DFT results

According to r²SCAN, Ni2PdCu9 (space group P4/mmm) has an energy above hull (E_hull) of 26 meV per atom, a cohesive energy of 4.05 eV/atom, a N(E_F) of 0.44 per eV per atom, a bare electronic specific heat coefficient γ of 12.4 mJ/(mol K²) and a mass per unit volume of 9.53 g/cm^3.
At the r²SCAN level, V3GaC2 (space group P63/mmc) shows a heat capacity C_v at 50 K of 10.8 J/(mol K), a heat capacity C_v at 100 K of 42.0 J/(mol K), a heat capacity C_v at 200 K of 87.0 J/(mol K), a heat capacity C_v at 298 K of 111.0 J/(mol K), a heat capacity C_v at 600 K of 137.4 J/(mol K) and a heat capacity C_v at 1000 K of 145.2 J/(mol K).
According to r²SCAN, MgZn₆Ga₆ (space group P6/mmm) has an energy above hull (E_hull) of 98 meV per atom, a cohesive energy of 2.06 eV/atom, a N(E_F) of 0.30 per eV per atom, a bare electronic specific heat coefficient γ of 9.1 mJ/(mol K²) and a mass per unit volume of 6.44 g/cm^3.
According to r²SCAN, ScPd₂In₂ (space group R3̄m) has an energy above hull (E_hull) of 94 meV per atom, a cohesive energy of 4.06 eV/atom, a N(E_F) of 0.32 per eV per atom, a bare electronic specific heat coefficient γ of 3.80 mJ/(mol K²) and a mass per unit volume of 8.70 g/cm^3.
According to r²SCAN, LaPtO3 (space group Pbcm) has a S_vib at 50 K of 12.5 J/(mol K), a S_vib at 100 K of 38.5 J/(mol K), a S_vib at 200 K of 86.5 J/(mol K), a S_vib at 298 K of 124.0 J/(mol K), a S_vib at 600 K of 202.0 J/(mol K) and a S_vib at 1000 K of 263.0 J/(mol K).
At the r²SCAN level, TiMo (space group Imma) shows an energy above hull (E_hull) of 6 meV per atom, a cohesive energy of 5.27 eV/atom, a N(E_F) of 1.11 per eV per atom, a bare electronic specific heat coefficient γ of 5.24 mJ/(mol K²) and a mass per unit volume of 7.48 g/cm^3.
At the PBEsol+DMFT level, Zr₂NbC₂ (space group C2/c) shows an electronic specific heat coefficient of 5.020 mJ/(mol K²).
At the r2SCAN+rVV10 level, 1T-TiTe₂ shows a specific heat (300 K) of 0.243 kJ/(kg K) and a molar electronic heat capacity C_e of 0.9 J/(mol K).
According to r²SCAN, Cr₅Te₄Se₄ (space group C2/m) has an energy above hull (E_hull) of 31 meV per atom, a cohesive energy of 3.42 eV/atom, a N(E_F) of 0.26 per eV per atom, a bare electronic specific heat coefficient γ of 8.1 mJ/(mol K²), a mass per unit volume of 6.06 g/cm^3 and a formation energy with SOC of -0.602 eV/atom.
At the PBEsol+DMFT level, MoCo5 (space group Cmmm) (+1.5% biaxial strain in the (100) plane) shows an electronic specific heat coefficient of 53.034 mJ/(mol K²).
According to r²SCAN, Dy₂Ni₁₂As₇ (space group P6̄) has an energy above hull (E_hull) of 0.0 meV per atom, a N(E_F) of 0.51 per eV per atom, a bare electronic specific heat coefficient γ of 25.4 mJ/(mol K²) and a mass per unit volume of 9.09 g/cm^3.
At the r²SCAN level, Sc₃Pd₄In (space group P4/mmm) shows an energy above hull (E_hull) of 17 meV per atom, a cohesive energy of 4.74 eV/atom, a N(E_F) of 0.55 per eV per atom, a bare electronic specific heat coefficient γ of 10.32 mJ/(mol K²) and a mass per unit volume of 7.93 g/cm^3.
At the r2SCAN, harmonic, at constant volume level, Ba₂ZnWO₆ (space group Fm3̄m) shows a constant-volume heat capacity at 298 K (r2SCAN, harmonic approximation) of 204 J/(mol K).
At the r2SCAN+rVV10 level, amorphous Hf55Ti45 oxide (remark: a learned potential made the glass) shows a vibrational entropy at 300 K of 2.27 k_B per atom and a zero point energy E_ZP of 71.0 meV per atom.
At the r²SCAN level, ZrAg₅ (space group P4/mmm) shows an energy above hull (E_hull) of 47 meV per atom, a cohesive energy of 3.33 eV/atom, a N(E_F) of 0.48 per eV per atom, a bare electronic specific heat coefficient γ of 6.84 mJ/(mol K²) and a mass per unit volume of 9.64 g/cm^3.
According to r²SCAN, CaGa₂Se₂S₂ (space group Cccm) has a S_vib at 50 K of 28.0 J/(mol K), a S_vib at 100 K of 82.6 J/(mol K), a S_vib at 200 K of 171.5 J/(mol K), a S_vib at 298 K of 233.8 J/(mol K), a S_vib at 600 K of 351.4 J/(mol K) and a S_vib at 1000 K of 438.9 J/(mol K).
According to r²SCAN, Mg₃B₇O₁₃Br (space group F4̄3c) has a heat capacity C_v at 50 K of 36 J/(mol K), a heat capacity C_v at 100 K of 94 J/(mol K), a heat capacity C_v at 200 K of 221 J/(mol K), a heat capacity C_v at 298 K of 319 J/(mol K), a heat capacity C_v at 600 K of 485 J/(mol K) and a heat capacity C_v at 1000 K of 552 J/(mol K).
According to r²SCAN, Zr₅Si₂Bi (space group I4/mcm) has an energy above hull (E_hull) of 0.0 meV per atom, a cohesive energy of 5.78 eV/atom, a N(E_F) of 0.77 per eV per atom, a bare electronic specific heat coefficient γ of 14.48 mJ/(mol K²), a mass per unit volume of 7.25 g/cm^3 and a formation energy with SOC of -0.763 eV/atom.
At the r²SCAN level, Sc₃Mg₃Zn₂ (space group R3m) shows an energy above hull (E_hull) of 64 meV per atom, a cohesive energy of 2.68 eV/atom, a N(E_F) of 0.65 per eV per atom, a bare electronic specific heat coefficient γ of 12.16 mJ/(mol K²) and a mass per unit volume of 3.48 g/cm^3.
According to r²SCAN, ZrIrGe2 (space group Immm) has an energy above hull (E_hull) of 74 meV per atom, a cohesive energy of 5.80 eV/atom, a N(E_F) of 0.32 per eV per atom, a bare electronic specific heat coefficient γ of 3.04 mJ/(mol K²), a mass per unit volume of 10.04 g/cm^3 and a formation energy with SOC of -0.645 eV/atom.
At the r²SCAN level, KTl₂Cu₂F₇ (space group I4/mmm) shows an energy above hull (E_hull) of 20 meV per atom, a cohesive energy of 3.67 eV/atom, a N(E_F) of 0.15 per eV per atom, a bare electronic specific heat coefficient γ of 4.2 mJ/(mol K²), a mass per unit volume of 6.48 g/cm^3 and a formation energy with SOC of -2.058 eV/atom.
According to r²SCAN, Sr₆Mg₂₃ (space group Fm3̄m) has a heat capacity C_v at 50 K of 218 J/(mol K), a heat capacity C_v at 100 K of 484 J/(mol K), a heat capacity C_v at 200 K of 647 J/(mol K), a heat capacity C_v at 298 K of 687 J/(mol K), a heat capacity C_v at 600 K of 713 J/(mol K) and a heat capacity C_v at 1000 K of 719 J/(mol K).
According to r²SCAN, Zn₅Ga₆ (space group C2/m) has an energy above hull (E_hull) of 87 meV per atom, a cohesive energy of 2.13 eV/atom, a N(E_F) of 0.24 per eV per atom, a bare electronic specific heat coefficient γ of 6.3 mJ/(mol K²) and a mass per unit volume of 6.46 g/cm^3.
According to r²SCAN, Ca₂ScPd₄Sn₃ (space group P4̄m2) has an energy above hull (E_hull) of 92 meV per atom, a cohesive energy of 4.21 eV/atom, a N(E_F) of 0.46 per eV per atom, a bare electronic specific heat coefficient γ of 10.8 mJ/(mol K²), a mass per unit volume of 6.79 g/cm^3 and a formation energy with SOC of -0.765 eV/atom.
According to PBEsol+DMFT, Co₂Rh₃Al₃ (space group P4/mmm) has an electronic specific heat coefficient of 55.824 mJ/(mol K²).
According to r²SCAN, Sc3Co2Si3 (space group Cmcm) has a heat capacity C_p at 300 K of 180.8 J/(mol K), a specific heat (300 K) of 0.537 kJ/(kg K) and a molar electronic heat capacity C_e of 2.4 J/(mol K).
According to PBEsol+DMFT, LaYPd₂ (space group Fm3̄m) (on the lattice of LaYAg2) has an electronic specific heat coefficient of 6.948 mJ/(mol K²).
At the r2SCAN+rVV10 level, ordered Mg₀.₂Hg₀.₈Se (space group P3m1) shows an energy above hull (E_hull) of 33 meV per atom, a cohesive energy of 2.29 eV/atom, a N(E_F) of 0.006 per eV per atom, a bare electronic specific heat coefficient γ of 0.026 mJ/(mol K²), a mass per unit volume of 7.13 g/cm^3 and a formation energy with SOC of -0.474 eV/atom.
At the r²SCAN level, La2MnPt4Si3 (space group P-4m2) shows an energy above hull (E_hull) of 9 meV per atom, a cohesive energy of 5.89 eV/atom, a N(E_F) of 0.44 per eV per atom, a bare electronic specific heat coefficient γ of 10.3 mJ/(mol K²), a mass per unit volume of 10.67 g/cm^3 and a formation energy with SOC of -1.100 eV/atom.
At the PBEsol+DMFT at 600 K with a fixed double counting level, Rh₂As (space group Fm3̄m) shows a magnetic-ion share of the DMFT DOS at the gap edge where that share is smaller (0 if gapless or if a wide band sets the gap) of 0.00 % and an electronic heat capacity coefficient by DMFT of 2.7 mJ/(mol K²).
At the PBEsol+DMFT level, a (0001) film of CoNi2 (about 12 Å thick ({111} on the underlying cubic axes), with Pt for the outermost Ni) shows an electronic specific heat coefficient of 51.90 mJ/(mol K²).
At the r²SCAN level, W₄B₃ (space group C2/m) shows an energy above hull (E_hull) of 106 meV per atom, a cohesive energy of 7.43 eV/atom, a N(E_F) of 0.45 per eV per atom, a bare electronic specific heat coefficient γ of 7.42 mJ/(mol K²), a mass per unit volume of 15.84 g/cm^3 and a formation energy with SOC of -0.206 eV/atom.